formula	space group	system	method	near-Fermi-level density of states (DOS, window half-width ≈ 0.2 eV) [states/eV per atom]
Cu3Ni3Sn2	Fmmm	+3% biaxial strain in the (100) plane	OFR2	0.574